Formula; Space group; Case; Functional; Remark; Result
Rb3K2OsO6; C2/m; -; r2SCAN; -; "potassium electric field gradient (Vzz) 4.18 ×10²¹ V/m²; η of the EFG at K 0.11; size of the K NMR quadrupolar coupling CQ 6.09 MHz; position of the highest-frequency peak in the potassium NQR spectrum 3.05 MHz"
BaPbSi2O6; Cmcm; -; r2SCAN; -; "silicon electric field gradient (Vzz) -3.04 ×10²¹ V/m²; η of the EFG at Si 0.85"
wurtsalt ZrZnN2; P3m1; neutral Zn-site vacancy, zinc-rich environment; r2SCAN; -; "energy of formation with atoms fixed at their unrelaxed positions 4.77 eV; change in total magnetic moment 0.0 Bohr magnetons"
amorphous 43.9Ta2O5-40.3TiO2-15.8HfO2 (mol%); -; -; r²SCAN+rVV10; a learned potential made the glass; "dielectric constant (electronic part) 4.54; static dielectric constant κ 20.0"
trigonal Bi2Mg2Sr; P-3m1; Sr-site vacancy, Δμ at the growth limit of lowest defect ΔHf; r²SCAN+rVV10 with HSE06 band edges; -; energy of defect formation with the Fermi level at the gap centre 0.65 eV
monoclinic RhMg2GeSi; C2/m; -; r2SCAN; -; C46 0.4 GPa
orthorhombic SnZnLa2S5; Cmc2_1; -; r²SCAN shifted to the HSE06 gap; -; "calculated E_onset − Eg 0.60 eV; direct-transition absorption onset at α = 10 × 10⁴ cm⁻¹ 2.54 eV; direct absorption coefficient at 589 nm 2.0 per μm; ideal PCE at 0.5 μm absorber thickness (direct transitions only) 18.2 %"
monoclinic Sb2AsSe; Cm; (100)-oriented surface, Sb-terminated, with Se beneath; r²SCAN+rVV10; -; work function φ 4.12 eV
a-Ge36Sb32S32; -; -; r²SCAN+rVV10; a learned potential made the glass; "mass density ρm 4.667 g/cc; modulus of elasticity in tension 36.664 GPa; mean coordination number 3.083; bond length (mean) 2.539 Å; formation energy per atom -0.037 eV per atom"
Au(100)/1L-PtSe2; -; -; r²SCAN+rVV10; -; "unrelaxed interfacial cleavage energy 0.884 J m⁻²; interlayer distance 2.54 Å; contact work function 5.188 eV; change in E_vac after adding the 2D layer -0.252 eV"
monoclinic Al3Rh7; C2/m; -; r2SCAN; -; "Rh 4d electron count per atom (filled states) 8.3; DOS-weighted average of E − EF over occupied Rh 4d states -2.71 eV; Al 3p electron count per atom (filled states) 2.0; DOS-weighted average of E − EF over occupied Al 3p states -3.85 eV"
monoclinic Sn3In7; C2/m; -; SevenNet-0 (machine-learned potential); doubtful: it relaxed to a cell whose proportions differ from the given one's by over 8%; atomic volume 27.7 Å³ per atom
trigonal K2CsCl3; P-3m1; constrained to the CsK2Br3 lattice; HSE06; -; lowest optical-branch frequency at the BZ center (negative for an imaginary mode) 35.73 1/cm
rhombohedral Pu3Li4SbS8; R-3m; -; r2SCAN; -; mh (∥ ab) 31 m_0
Ge(111) covered by Fe5Si3; -; -; r²SCAN with HSE06 band edges; -; "n-type barrier height 0.720 eV; p-type barrier height -0.0673 eV"
triclinic PdSi4P4; P1; absolute temperature 300 K; r2SCAN; -; "lattice thermal conductivity along the a axis within a single 100 nm grain 4.8 W/(m K); lattice thermal conductivity along the b axis within a single 100 nm grain 5.1 W/(m K); lattice thermal conductivity κL of an individual 100 nm crystallite along the c axis 5.8 W/(m K)"
tetragonal PrSbTe; P4/nmm; -; r²SCAN+rVV10; 4f levels left out; "energy above the convex hull 0.0 meV atom⁻¹; mass per unit volume 7.15 g/cc; DFT+SOC formation energy -1.404 eV per atom"
Cu2HgSiTe4(001) [I-42m] with a NbN(10-10) [P-6m2] overlayer; -; -; r²SCAN+rVV10; -; "d_min (film–substrate) 1.96 Å; interface dipole barrier 0.975 eV"
monoclinic NbCrCN; C2/m; -; MACE-MPA-0 (machine-learned potential); without LO-TO splitting; highest-frequency Γ mode without LO–TO splitting 518 1/cm
Cs2LaNpSe4; P-3m1; -; r²SCAN+rVV10; -; "energy above the convex hull 1 meV atom⁻¹; cohesive energy per atom 4.64 eV per atom; mass per unit volume 5.71 g/cc; DFT+SOC formation energy -1.923 eV per atom"
CdZn4Se4S; Imm2; -; HSE06; -; "HSE06 lattice thermal conductivity in the a direction at 300 K from the phonon BTE 11.63 W/(m K); phononic thermal conductivity κph parallel to the crystallographic b axis at 300 K from the BTE at the HSE06 level 8.63 W/(m K); phonon thermal conductivity along c at 300 K from Boltzmann transport calculations with the HSE06 hybrid functional 10.03 W/(m K); HSE06 BTE mean free path Λ50 at 50% thermal conductivity accumulation at 300 K 194.1 nm; average lattice thermal conductivity without isotope scattering at 300 K from the Boltzmann transport equation using HSE06 10.43 W/(m K); Γ_4ph/Γ_total of heat-carrying modes (300 K, BTE, HSE06) 14.0 %"
rhombohedral Ra2NCl; R-3m; -; r²SCAN+rVV10; -; splitting of the top two valence bands 0.27 eV
tetragonal Al8Cr4Tm; I4/mmm; -; r2SCAN; -; incompressibility 99 GPa
LiScSn; F-43m; temperature: 300, grain: 50, mass of: Li, mass: 14.0; Boltzmann equation in PET-MAD, on a structure that the potential relaxed and DFT didn't, with Li's mass set to 14; -; "direction-averaged lattice thermal conductivity κ_lat at 300 K from the phonon BTE with a machine learning potential and one element's atomic mass altered 7.96 W/(m K); lattice thermal conductivity along the most conductive direction at 300 K from the Boltzmann transport equation (machine-learned potential, atomic mass of one element changed) 7.96 W/(m K); Boltzmann-transport lattice thermal conductivity κl along the poorest-conducting direction at 300 K from a machine-learned force field after mass substitution on one element 7.96 W/(m K); lattice thermal conductivity anisotropy ratio κ_max/κ_min at 300 K (BTE, machine-learned potential, one element's mass changed) 1.00; directionally averaged lattice thermal conductivity of the isotopically pure crystal at 300 K from the Boltzmann transport equation using a machine-learned interatomic potential, with a modified mass for one element 8.33 W/(m K); phonon ⟨Γ/ω⟩ at 300 K (MLIP, BTE, modified mass for one element) 1.21 %"
monoclinic RuCoSrO5; C2/c; -; HSE06 with spin-orbit coupling where it matters, at 300 K; without spin-orbit coupling; hole density-of-states effective mass (HSE06) 3.83 m_0
tetragonal Cr2AsO6; P4_2/mnm; -; r²SCAN+U; -; local magnetic moment on Cr 2.15 Bohr magnetons
monoclinic C17H17ClN2O2; Pc; -; r²SCAN+rVV10; -; "shortest H–O distance 1.02 Å; shortest C–H distance 1.08 Å; shortest C–N distance 1.29 Å; shortest C–O distance 1.34 Å; nearest-neighbour spacing d(C–C) 1.38 Å; shortest O–N distance 1.39 Å"
monoclinic VTl2Br6; C2/m; -; r²SCAN+U+rVV10; -; "shortest V–Br distance 2.46 Å; shortest Tl–Br distance 3.38 Å"
hexagonal SrP; P-62m; -; r²SCAN + SOC; The undoped crystal's own electrons and holes change the coefficient by 10 μV/K or more up to 10¹⁹ per cm³ at 900 K, and the second set's often at heavier doping and lower temperature too. Those values hang on the gap, and on giving electrons and holes the same relaxation time. r2SCAN usually makes a gap too narrow. HSE06 gives these bands a gap of 1.12 eV; "intrinsic carrier density at 600 K 3.6e+16 per cm³; intrinsic carrier density at 900 K 9e+17 per cm³"
chalcostibite CuSbS2; Pnma; interstitial Sb; r²SCAN+rVV10 with HSE06 band edges; further charges may be stable; PL band width W(300 K) for hole capture by the -1 state 0.25 eV
johannsenite (MnCaSi2O6); -; -; r²SCAN+U, with HSE06's ε∞; -; static k value 8.9
tetragonal Ni2NbSi2; P4/mbm; -; LDA; doubtful: it includes the strain energy of another functional's geometry; heat of formation -0.56 eV per atom